First-principles data

Compound  Symmetry  Case  Functional  Remark  Result  measured
W3Al  Pm-3n  -  r2SCAN meta-GGA  -  mass density 15.63 g/cm^3; energy relative to the most stable decomposition products -13 meV atom⁻¹; cohesive energy per atom 6.96 eV/atom; total DOS at the Fermi energy 0.39 per eV per atom  -
NaCa4Hg2TlC16  P-3m1  -  r2SCAN+rVV10  -  mass density 4.58 g/cm^3; energy relative to the most stable decomposition products 51 meV atom⁻¹; cohesive energy per atom 5.84 eV/atom; total DOS at the Fermi energy 0.23 per eV per atom  -
V2ReC  P63/mmc  -  r2SCAN meta-GGA  -  mass density 10.75 g/cm^3; energy relative to the most stable decomposition products 142 meV atom⁻¹; cohesive energy per atom 6.47 eV/atom; total DOS at the Fermi energy 0.85 per eV per atom  -
amorphous As48Ge17S30Te5  -  -  r2SCAN+rVV10  a learned potential made the glass  ρ 4.039 g/cm^3; elastic modulus 25.829 GPa; ⟨CN⟩ 2.817; mean bond length ⟨d⟩ 2.403 Å; formation energy E_f -0.032 eV/atom  -
Sr4SeS3  C2/m  -  r2SCAN+rVV10  -  mass density 3.90 g/cm^3; energy relative to the most stable decomposition products 5 meV atom⁻¹; cohesive energy per atom 4.92 eV/atom  -
Cu6Zn7Al4Se8S8  P1  -  r2SCAN meta-GGA  -  mass density 4.60 g/cm^3; energy relative to the most stable decomposition products 58 meV atom⁻¹; cohesive energy per atom 3.57 eV/atom  -
SrMg2PtPb  I4mm  -  r2SCAN meta-GGA  -  mass density 7.075 g/cm^3; average nearest-neighbour interatomic distance 2.854 Å  -
Ta3TiC2Pb2  P3m1  -  r2SCAN meta-GGA  -  mass density 13.22 g/cm^3; average nearest-neighbour interatomic distance 2.394 Å; cell parameter a 3.285 Å; c 13.84 Å; average of the 6 shortest interatomic distances from the Pb site 3.042 Å  -
BaMg9Cd2  I4_1/amd  -  r2SCAN meta-GGA  -  mass density 3.22 g/cm^3; energy relative to the most stable decomposition products -20 meV atom⁻¹; cohesive energy per atom 1.77 eV/atom; total DOS at the Fermi energy 0.32 per eV per atom  -
amorphous Zn0.68In0.14Ga0.09Sn0.09O1.2  -  -  r2SCAN+rVV10  a learned potential made the glass  ρ 5.886 g/cm^3; elastic modulus 100.131 GPa; average cation coordination number 4.500; mean bond length ⟨d⟩ 2.015 Å; formation energy E_f -1.655 eV/atom  -
HfTaPd10  C2/m  -  r2SCAN meta-GGA  -  mass density 12.83 g/cm^3; average nearest-neighbour interatomic distance 2.732 Å; cell parameter a 7.959 Å; b-axis lattice constant 7.959 Å; c 6.148 Å; β angle of the conventional unit cell 108.9 °  -
C49 hafnium disilicide  -  -  r2SCAN meta-GGA  -  mass density 8.02 g/cm^3; energy relative to the most stable decomposition products 12 meV atom⁻¹; cohesive energy per atom 5.82 eV/atom; total DOS at the Fermi energy 0.21 per eV per atom  density = 8.03 g/cm³ (orthorhombic, theoretical (X-ray) density)
CuPdAu2Ni2Sn4  P3m1  2 + 2 superlattice  r2SCAN meta-GGA  -  mass density 10.67 g/cm^3; average nearest-neighbour interatomic distance 2.643 Å; cell parameter a 4.360 Å; c 21.86 Å; mean interatomic distance between palladium and its 11 nearest neighbouring atoms 2.796 Å; mean interatomic distance between copper and its 11 nearest neighbouring atoms 2.757 Å  -
Ni2TaSi  P6_3mc  -  r2SCAN meta-GGA  -  mass density 10.97 g/cm^3; energy relative to the most stable decomposition products 86 meV atom⁻¹; cohesive energy per atom 6.03 eV/atom; total DOS at the Fermi energy 0.65 per eV per atom  -
amorphous Ni0.54Si0.34B0.12  -  -  r2SCAN meta-GGA  a learned potential made the glass  ρ 6.551 g/cm^3; ⟨CN⟩ 10.857; mean bond length ⟨d⟩ 2.424 Å; formation energy E_f -0.285 eV/atom  -
russellite BWO  -  -  r2SCAN meta-GGA  -  mass density 9.28 g/cm^3  density = 9.5 g/cm³
amorphous Ge0.47Se0.29Te0.15Sb0.09  -  -  r2SCAN+rVV10  a learned potential made the glass  ρ 5.19 g/cm^3  -
NaSrSb  F-43m  -  HSE06 hybrid DFT  -  mass density 3.469 g/cm^3; average nearest-neighbour interatomic distance 3.306 Å; cell parameter a 7.634 Å; mean interatomic distance between strontium and its 4 nearest neighbouring atoms 3.306 Å  -
CdScRhPt  F-43m  -  r2SCAN meta-GGA  -  mass density 11.33 g/cm^3; average nearest-neighbour interatomic distance 2.788 Å; cell parameter a 6.439 Å; average of the 8 shortest interatomic distances from the Cd site 2.788 Å  -
Pd2Au2MoTe5  P-1  -  r2SCAN+rVV10  -  mass density 9.49 g/cm^3; energy relative to the most stable decomposition products 79 meV atom⁻¹; cohesive energy per atom 3.70 eV/atom; total DOS at the Fermi energy 0.42 per eV per atom  -
Hf4ZnC2N  R-3m  -  r2SCAN meta-GGA  -  mass density 12.20 g/cm^3; energy relative to the most stable decomposition products 31 meV atom⁻¹; total DOS at the Fermi energy 0.23 per eV per atom  -
AgHgCl4  P2_1/c  -  r2SCAN+rVV10  -  mass density 4.90 g/cm^3; energy relative to the most stable decomposition products 26 meV atom⁻¹; cohesive energy per atom 2.19 eV/atom  -
LiSr2AgB2S6  P2_1/c  -  r2SCAN meta-GGA  -  mass density 3.19 g/cm^3; energy relative to the most stable decomposition products 30 meV atom⁻¹; cohesive energy per atom 4.42 eV/atom  -
Ta3NbAsP3  Cm  -  r2SCAN meta-GGA  -  mass density 10.30 g/cm^3; average nearest-neighbour interatomic distance 2.539 Å; cell parameter a 11.97 Å; b-axis lattice constant 3.347 Å; c 6.736 Å; β angle of the conventional unit cell 106.4 °  -
Sc3MoN4  I-43m  -  r2SCAN meta-GGA  -  mass density 5.47 g/cm^3; energy relative to the most stable decomposition products -35 meV atom⁻¹; cohesive energy per atom 6.41 eV/atom  -
Li3TmS3  R-3  -  HSE06 hybrid DFT  -  mass density 3.62 g/cm^3; energy relative to the most stable decomposition products 21 meV atom⁻¹  -
CaY2OTe3  Imm2  -  r2SCAN+rVV10  -  mass density 4.62 g/cm^3; energy relative to the most stable decomposition products 181 meV atom⁻¹; cohesive energy per atom 5.19 eV/atom  -
Hf3WN6  Pna2_1  -  r2SCAN meta-GGA  -  mass density 10.23 g/cm^3; energy relative to the most stable decomposition products 98 meV atom⁻¹; cohesive energy per atom 6.96 eV/atom  -
PdCuZn2  P4/mmm  -  r2SCAN meta-GGA  -  mass density 9.44 g/cm^3  -
Mn9Co4Po3  Cmmm  -  r2SCAN meta-GGA  -  mass density 7.59 g/cm^3; energy relative to the most stable decomposition products 88 meV atom⁻¹; cohesive energy per atom 3.56 eV/atom; total DOS at the Fermi energy 0.28 per eV per atom  -
ordered Ta0.5Nb0.5Te2  P1  -  r2SCAN+rVV10  -  mass density 8.15 g/cm^3; energy relative to the most stable decomposition products 8 meV atom⁻¹; cohesive energy per atom 4.67 eV/atom; total DOS at the Fermi energy 0.36 per eV per atom  -
Mo4Ir5Ge  P1  -  r2SCAN meta-GGA  -  mass density 15.85 g/cm^3; energy relative to the most stable decomposition products 66 meV atom⁻¹; cohesive energy per atom 6.48 eV/atom; total DOS at the Fermi energy 0.57 per eV per atom  -